Compound	Space group	Functional	Result
WC-type NV	P$\bar{6}$m2	MACE-MPA-0 (machine-learned potential)	volume of the conventional unit cell 17.51 Å³; number of atoms in the cell 2
Cd$_3$HgS$_3$Se	Amm2	WC	volume of the conventional unit cell 407.0 Å³; number of formula units Z 2
C$_4$Mg$_3$Ru	Immm	PET-OMat-S (machine-learned potential)	volume of the conventional unit cell 178.9 Å³; number of atoms in the cell 16; volume per atom 11.18 Å³
NbRh	P4/mmm	r2SCAN	volume of the conventional unit cell (2 atoms) 31.26 Å³; volume per atom 15.63 Å³
BiMgNa	R$\bar{3}$m	PBEsol	volume of the conventional unit cell (hexagonal axes) 536.7 Å³; number of atoms in the cell 18
Ca2Sc3InO8	Cm	HSE06	volume of the conventional unit cell (Z = 2) 336.7 Å³
Mg$_3$Pd$_6$Ti$_2$Zr	Immm	r2SCAN	volume of the conventional unit cell (24 atoms) 388.7 Å³
O$_3$SnZn	I4/mcm	rigid-ion Morse (force field)	volume of the conventional unit cell (20 atoms) 239.1 Å³